Calculated properties

## PdPt2Si2Y (P-3m1)
r²SCAN results
Re(ε) at 633 nm: -6.2
absorptive part ε2 of the complex permittivity for 633 nm light: 12

## pyrite-type O2Sn (Pa-3), Cl dopant on an O site
HSE results
donor level (0/+1) above Ev: 2.57 eV
donor level (0/+1) below Ec: 0.00 eV
measured: O2Sn (rutile, P42/mnm): defect level below the conduction band 0.12 eV (for Cl, donor)

## Sc4RuIr3 (I4/mmm)
r²SCAN results
imaginary part of the dielectric constant due to interband transitions at 3 eV: 9.1
imaginary part of the dielectric constant due to interband transitions at 5 eV: 18

## CCo2 (Pnnm), (101) surface, top layer Co, then C
r²SCAN results
surface energy σ: 1.90 J m⁻²

## Ca2Ag5Zn4 (Immm)
r²SCAN results
cell volume per atom: 19.8 A^3/atom

## Al9Ca2Rh3 (Cmcm)
r²SCAN results
plasma energy ħω_p: 3.36 eV
rms Fermi velocity ⟨v_F²⟩^(1/2): 4.55 ×10⁵ m/s
ρλ: 21.2 ×10⁻¹⁶ Ω m²
minimum unscreened plasma frequency: 2.37 eV
plasma frequency along the direction where it is highest: 3.83 eV
ρλ product along the best axis: 17.7 ×10⁻¹⁶ Ω m²

## orthorhombic IrGe(001)/tetragonal AlGaAs2(001) [zincblende (100)] Schottky contact
r2SCAN+rVV10 with HSE06 band edges results
remark: this method failed a lab check: a barrier's change between two metals on one substrate
electron injection barrier: 1.05 eV
hole injection barrier: 0.701 eV

## B4O7Sn (Cc)
r²SCAN results
Wulff area ratio A_{hkl}/A_total for the dominant form: 56 %

## Cd2SiTe4 (I-42m)
r2SCAN+rVV10 results
energy above hull (E_hull): 12 meV/atom
cohesion energy: 2.82 eV atom⁻¹
crystal density: 5.34 g/cm3
energy of formation including the spin-orbit interaction: -0.311 eV atom⁻¹

## K3LiIrO4 (C2/c)
r²SCAN results
mean on-site force constant Φii of K: 44 N/m
mean on-site force constant Φii of Li: 102 N/m
mean on-site force constant Φii of Ir: 525 N/m
mean on-site force constant Φii of O: 181 N/m

## As7C8LiTi16 (P-6m2)
r²SCAN results
remark: the magnetic order is undecided
largest atom-resolved magnetic moment: 0.14 μB
magnetisation μ0M: 0.03 T
absolute DOS spin polarization at EF: 3 %
E(lowest non-FM order) − E(FM): 0.0 meV per magnetic atom

## Cu2S4SiSr (I-42m), ε_biax = +3.6% in the (001) plane, all other strains zero
SevenNet-0 (machine-learned potential) results
remark: without LO-TO splitting
highest phonon wavenumber at q = 0 (without LO–TO splitting): 433 cm^-1

## Ta3Tc (P4/mmm)
r²SCAN results
cell volume per atom: 16.9 A^3/atom

## Aurivillius-phase Bi2O9SrTa2 (Cmc2_1)
r²SCAN results
formation energy: -2.60 eV atom⁻¹

## Ca2PtSi2 (P4/mbm)
r²SCAN results
imaginary part of the dielectric constant due to interband transitions at 3 eV: 15
imaginary part of the dielectric constant due to interband transitions at 5 eV: 7.4

## Sc2SrTe4 (Pnma)
r2SCANh results
magnetic moment per atom: 0.00 μB/atom